First-principles data

Q: What does DFT-HSE06 give for Li2SeI6 (R-3)?
A: The calculated energy gap is 2.31 eV.

Q: What does r2SCAN+U+rVV10 give for CrMg3Br8 (C2/m)?
A: The calculated min. direct gap is 1.13 eV.

Q: What does DFT-PBEsol give for SrRh2B2 (I4/mmm)?
A: The modulus of rigidity (G) is 67 GPa and the Young's modulus (Y) is 164 GPa.

Task: estimate the r2SCAN+rVV10 result for TiCr2Te4 (C2/m).
Answer: second-order elastic constant C46 6.9 GPa

Q: What does DFT-r2SCAN give for Mo7Hf (Im-3m)?
A: The Hf–Mo nearest-neighbor distance is 2.76 Å and the Mo–Mo nearest-neighbor distance is 2.76 Å.

Q: What does DFT-HSE06 give for CoCa2SbO6 (P21/c)?
A: The maximum magnitude of the atomic-sphere moment μ(Co) is 3.11 μ_B and the maximum magnitude of the atomic-sphere moment μ(O) is 0.14 μ_B.

Task: estimate the DFT-r2SCAN result for La5PtGe2 (Pbam).
Answer: Re(ε) at 633 nm -1.4 and imaginary relative permittivity (2nk) at 633 nm 17

Task: estimate the r2SCAN+U and HSE06 result for CoMg2F6 (R3).
Answer: second-order elastic constant C15 1.5 GPa

Task: estimate the DFT-r2SCAN result for a (001)-oriented surface of Zn3Y4Ca2 (I4/mmm).
Answer: WF 2.67 eV

Q: What does r2SCAN shifted to the HSE06 gap give for NbSbO4 (Cm)?
A: The long-wavelength index of refraction is 2.11, the clamped-ion dielectric permittivity ε(∞) is 4.47, the refractive index at 589 nm is 2.18, the zero-frequency electronic birefringence Δn(0) is 0.096, the optical anisotropy Δn (589 nm) is 0.111 and the νd is 24.
Experimentally, NbSbO4 (stibiocolumbite, Pna21) has a refractive index of 2.44 (at 589 nm, middle principal value).

Q: What does DFT-r2SCAN give for Na2RbSi17 (Fd-3m)?
A: The PDOS(EF) of silicon 3p orbitals per eV per atom of Si is 0.19.

Q: What does DFT-r2SCAN give for InCuTi2 (P4/mmm)?
A: The softest optical mode frequency at q = 0 (negative if unstable) is 119.1 1/cm.